DFT results

r2SCAN run on Ca2BiScO6 [P2_1/c] finished: magnetic moment = 0.00 μB per formula unit